DFT results

crystal & symmetry & functional & volume [Å³/atom] \\
\hline
Mg6CuAg & I4/mmm & HSE06 hybrid DFT & 20 \\
NiTi(BO3)2 & R-3 & r²SCAN+U & 9 \\
Ag2PtI3Br & Amm2 & r2SCAN meta-GGA & 31 \\
PdSiSe & P2_13 & r²SCAN+rVV10 & 18 \\